Computed values

When the (111) surface of Fe [Fm-3m] (9.8 Å film) is calculated with PBEsol+DMFT, the electronic heat capacity coefficient γ is 10.84 mJ/(mol K²).
We ran PBEsol+DMFT on Fe<sub>2</sub>YO [Imma, #74] (ε_[010] = -0.5%, uniaxial) (remark: doubtful: the result may have an error that comes from the set-up or the analysis) and found that its electronic heat capacity coefficient γ is 26.316 mJ/(mol K²).
When RuWMoO<sub>8</sub> [Cm, #8] (biaxial ε<sub>∥</sub> = -1.5%, (100) plane) is calculated with PBEsol+DMFT, the electronic heat capacity coefficient γ is 9.03 mJ/(mol K²).
When the (10-10) facet of AuCoS<sub>2</sub> [R-3m, #166] (5.7 Å slab) is calculated with PBEsol+DMFT, the electronic heat capacity coefficient γ is 3.784 mJ/(mol K²).
We ran PBEsol+DMFT on full-Heusler ZrCo<sub>2</sub>Ga and found that its electronic heat capacity coefficient γ is 24.316 mJ/(mol K²).
When Cu3Au-type NbIr<sub>3</sub> is calculated with PBEsol+DMFT, the electronic heat capacity coefficient γ is 3.452 mJ/(mol K²).
We ran PBEsol+DMFT on ScRu<sub>2</sub>P<sub>2</sub> [I4/mmm, #139] and found that its electronic heat capacity coefficient γ is 4.390 mJ/(mol K²).
When NiIr<sub>2</sub>Se<sub>4</sub> [C2/m, #12] is calculated with PBEsol+DMFT, the electronic heat capacity coefficient γ is 18.746 mJ/(mol K²).